Calculated properties

Q: What does r2SCAN give for Pd₈Au₂Ge in C2/m?
A: The volume is 15.4 Å³ per atom.

Q: What does r2SCAN+rVV10 give for Cs₄AuHF₂ in P2/m?
A: The volume is 32.0 Å³ per atom.

Q: What does PET-OMat-S (machine-learned potential) give for Ca₃Fe₂O₄Cl₂ in I4/mmm?
A: The volume is 15.5 Å³ per atom.

Q: What does r2SCAN give for ordered Hg₀.₂₅Zn₀.₇₅Se in R3m?
A: The volume is 24.3 Å³ per atom.

Task: estimate the r2SCAN result for Hf₃AuC in Cmcm.
Answer: volume 17.4 Å³ per atom

Q: What does GFN1-xTB (tight binding) give for GeGa₂O₄ in Ama2 ((010) plane strained biaxially by +1%)?
A: The volume is 15.8 Å³ per atom.

Task: estimate the r2SCAN result for MgCdSe2 in R3m.
Answer: volume 27.5 Å³ per atom

Task: estimate the rVV10 result for SrAu₂MgGe in Imm2.
Answer: volume 23.2 Å³ per atom